DFT results

[r²SCAN+rVV10] CsBa2SnS4Cl (I4/mcm, #140): compression modulus = 35 GPa
[DFT (PBEsol)] Rb2ZnCl4 (I4/mmm, #139): electron effective mass = 0.51 mₑ
[HSE06 hybrid DFT] Cs2Zn3SnAs4 (C222, #21): calculated bandgap energy = 0.4 eV
[DFT-LDA] ZnAlGaSe4 (I-4, #82): hole eff. mass (directional harmonic avg.) = 0.315 mₑ, Hill shear modulus = 28.03 GPa, E_VRH = 70.25 GPa, C11 = 68.32 GPa, C12 = 33.52 GPa, C13 = 37.47 GPa
[r2SCAN meta-GGA] LaCoCuAl5 (Imm2, #44): interband ε2 at 0.5 eV = 43, interband ε2 at 0.75 eV = 41, interband ε2 at 1 eV = 27, interband ε2 at 1.25 eV = 22, interband ε2 at 1.5 eV = 22, interband ε2 at 2 eV = 24
[r2SCAN meta-GGA] LuMoO4Cl (P-1, #2), at a temperature of 600 K: lattice heat conductivity = 1.5 W/m-K, isotopically pure lattice thermal conductivity = 1.5 W/m-K, κph with boundary scattering for 100 nm grains = 1.4 W/m-K, phonon thermal diffusivity = 0.67 mm²/s, constant-volume volumetric heat capacity ρc_v = 2.29 MJ/(m³ K), heat-capacity-weighted anharmonic phonon linewidth as a percentage of frequency = 6.2
[r²SCAN+U] Li4CoSiO6 (C2, #5): Co magnetic moment = 0.95 μ_B
[r2SCAN meta-GGA] Zr4IrSi4 (C2/m, #12): shear modulus = 108 GPa, modulus of elasticity = 267 GPa
[HSE06 + SOC] P4ON6 (Pnnm, #58), free holes: peak relaxation-time-normalized power factor at room temperature = 25 ×10¹⁰ W/(m K² s), peak relaxation-time-normalized power factor at 600 K = 43 ×10¹⁰ W/(m K² s), peak relaxation-time-normalized power factor at 900 K = 49 ×10¹⁰ W/(m K² s)
[r2SCAN meta-GGA] ScTiAu4 (P4/mmm): DOS at the Fermi level = 0.34 per eV per atom
[r²SCAN+rVV10] Zn3Sb2P4 (P-1), no spin: volume per atom = 23 Å^3/atom
[r²SCAN+rVV10] V2CSe2 (R-3m, #166): maximum local spin magnetic moment μ_spin within a sphere = 0.21 μ_B
[r2SCAN meta-GGA] HfTa2Pd9 (I4/mmm, #139): Ta quadrupolar coupling constant CQ (absolute value) = 705 MHz, frequency of the uppermost Ta NQR line = 151 MHz
[r2SCAN meta-GGA] Ir2CuGa (Fm-3m): DOS at the Fermi level = 0.90 per eV per atom
[HSE06 + SOC] double perovskite Ba2ScNbO6 (Fm-3m), electrons: thermoelectric power (TEP) at 600 K with doping of 1e+18 per cubic centimetre = -714 μV/K, thermoelectric power (TEP) at 600 K with doping of 1e+19 per cubic centimetre = -515 μV/K, thermoelectric power (TEP) at 600 K with doping of 1e+20 per cubic centimetre = -320 μV/K, thermoelectric power (TEP) at 600 K with doping of 1e+21 per cubic centimetre = -138 μV/K
[HSE06 + SOC] C6H15NO8 (P21), holes (remark: The holes are so heavy that they may hop rather than move in bands, which the calculation assumes): peak relaxation-time-normalized power factor at room temperature = 9.8 ×10¹⁰ W/(m K² s), peak relaxation-time-normalized power factor at 600 K = 7.8 ×10¹⁰ W/(m K² s), peak relaxation-time-normalized power factor at 900 K = 6.6 ×10¹⁰ W/(m K² s)
[r2SCAN meta-GGA] SrOs2O6 (R32): enthalpy of formation = -1.6 eV per atom
[r²SCAN+rVV10] FrKTe4 (P4/mmm, #123): NN Te–Te separation = 3.17 angstrom, K–Te nearest-neighbor distance = 3.58 angstrom, Fr–Te nearest-neighbor distance = 3.93 angstrom
[r2SCAN meta-GGA] Ba2Pt6CuSi (R-3m, #166): interband ε2 at 0.5 eV = 25, interband ε2 at 0.75 eV = 30, interband ε2 at 1 eV = 36, interband ε2 at 1.25 eV = 35, interband ε2 at 1.5 eV = 28, interband ε2 at 2 eV = 19
[r2SCAN meta-GGA] Y3In3TiS8 (R-3m, #166), neutral interstitial hydrogen atom, supercell size: 30 atoms: largest host-atom relaxation distance = 0.382 angstrom
[Boltzmann equation in r²SCAN+U] MgFeF4 (Cmmm, #65), temperature: 300 (remark: without scattering by spins): mean phonon thermal conductivity κph at room temperature calculated using r2SCAN with a Hubbard U correction = 9.70 W/m-K, r2SCAN+U BTE phonon thermal conductivity κph in the direction of poorest heat conduction at room temperature = 8.14 W/m-K, κ_lat anisotropy ratio (max/min) at room temperature from BTE calculations using r2SCAN with a Hubbard U correction = 1.46
[r2SCAN meta-GGA] Cr6PdGa4(010) slab (Cmc21, #36): workfunction = 3.6 eV
[HSE06 hybrid DFT] CdZn4O5 (I-4m2, #119), lithium substitutional on cadmium (remark: further charges may be stable): transition level ε(1+/0) measured from the VBM = 0.00 eV, transition level ε(1+/0) measured down from the CBM = 1.88 eV, transition level ε(0/1-) measured from the VBM = 0.20 eV, transition level ε(0/1-) measured down from the CBM = 1.69 eV
[r2SCAN meta-GGA] Au4Ga3 (I4/mmm, #139): average Bader charge of Au = -0.49 e, average Bader charge of Ga = 0.65 e
[r2SCAN meta-GGA] HfPdZnIn (F-43m, #216): compression modulus = 134 GPa
[r2SCAN meta-GGA] trirutile NiSb2O6: compression modulus = 203 GPa
[r²SCAN+rVV10 shifted to the HSE06 gap] Cm2Se2S (Cmcm, #63): refractive index along the a axis at 589 nm = 3.44, real part of the refractive index for E ∥ b at 589 nm = 3.08, refractive index along the c axis at 589 nm = 3.14
[r²SCAN+rVV10] HfZrMgOxNy glass (Hf:Zr:Mg = 80:11:9, O:N = 65:35) (remark: a learned potential made the glass): harmonic cV at 100 K = 0.118 J/g·K, harmonic cV at 150 K = 0.173 J/g·K, harmonic cV at 200 K = 0.217 J/g·K, harmonic cV at 250 K = 0.251 J/g·K, harmonic cV at room temperature = 0.275 J/g·K, harmonic cV at 400 K = 0.307 J/g·K
[r2SCAN meta-GGA] AlRe4O12 (P21/c, #14): crystal density = 8.72 g cm⁻³, ΔE vs. competing phases = 91 meV/atom, E_coh = 5.86 eV per atom, DOS(EF) = 0.35 per eV per atom
[PET-OMAD-S (machine-learned potential)] Ti5Zn3 (Cmmm): Hill shear modulus = 34.12 GPa, E_VRH = 93.13 GPa, Hill-averaged Poisson ratio = 0.365, speed of sound (longitudinal, polycrystalline) = 5.186 km s⁻¹, polycrystalline shear wave velocity = 2.393 km s⁻¹, Debye temperature (elastic) = 324.2 K
[DFT (PBEsol)] Mg4ZnO5 (I4/mmm, #139), under 12 GPa pressure: lowest optical-branch frequency at the BZ center (negative for an imaginary mode) = 136.7 cm-1, average lattice thermal conductivity at room temperature = 34.01 W/m-K, κL perpendicular to c at room temperature = 38.44 W/m-K, direction-averaged lattice contribution to the thermal conductivity at room temperature with every element isotopically pure = 36.59 W/m-K
[r²SCAN+rVV10] amorphous Si57Al43 oxynitride with 10% N (remark: a learned potential made the glass; this method failed its lab check; its conductivities tend to be low): thermal conductivity at 600 K from Allen-Feldman theory = 1.32 W/m-K